trigonal LaAl2Si2 (P-3m1) by r2SCAN => E above hull 0.0 meV/atom, cohesive energy per atom 4.55 eV per atom, density of states at the Fermi energy 0.36 per eV per atom, bare electronic specific heat coefficient γ 4.30 mJ/(mol K²), mass density 3.80 g/cm³
trigonal Hf2(CN2)N2 (P-3m1) by a learned potential, harmonic, on a structure that the potential relaxed and DFT didn't => MLIP ratio of the top to the bottom of the first phonon gap (1 if gapless) 1.3, E_ZP (ML potential) 92.5 meV/atom, vibrational entropy at 298 K from a machine-learning potential 128.1 J/(mol K)
tetragonal NiAl2 (I4/mcm) by PBEsol+DMFT => Sommerfeld coefficient γ 2.850 mJ/(mol K²)
Ti2AlN MAX phase by r2SCAN, harmonic, at constant volume => lattice specific heat at 298 K in the harmonic approximation (r2SCAN) 78.4 J/(mol K)